r2SCAN+rVV10 predicts that tetragonal RbCaInCl4 in #107 has an electron DOS mass m_de of 3.5 m_0, an effective conduction band density of states (300 K) of 1.6e+20 per cm³, an E_CB2 − E_CB1 of 0.82 eV, a valence-band hole effective mass of 1.9 m_0, a m_h* (DOS) of 5.0 m_0 and a 300 K effective density of valence-band states N_V of 2.8e+20 per cm³.
r2SCAN+U predicts that Ba3Fe2Ga2Al2O12 in P21 has an electron DOS mass m_de of 27 m_0, an effective conduction band density of states (300 K) of 3.5e+21 per cm³, a separation between the lowest conduction band and the next one of the same spin of 0.00 eV, a valence-band hole effective mass of 14 m_0, a m_h* (DOS) of 11 m_0 and a 300 K effective density of valence-band states N_V of 9.1e+20 per cm³.